{"compound": "La5Pd2O12", "space_group": "C2/m", "method": "HSE06", "sizes of the largest moments within atomic spheres (O) [μB]": 0.17, "sizes of the largest moments within atomic spheres (Pd) [μB]": 0.13}
{"compound": "ordered TiCo2Sn0.75Si0.25", "space_group": "R-3m", "system": "at the lattice parameters of Mn4Co8Sn3Si", "method": "PBEsol", "net moment [μB/atom]": 0.47}
{"compound": "LiGaO2", "space_group": "R-3m", "method": "r2SCAN", "mean electron mass [m_e]": 0.35}
{"compound": "MgRu2O6", "space_group": "P-31m", "method": "r2SCAN", "shear modulus [GPa]": 64.9, "Young's modulus [GPa]": 166, "Poisson ratio": 0.28, "density [g/cm³]": 5.44, "hydrostatic bulk modulus [GPa]": 123, "universal anisotropy index": 0.35}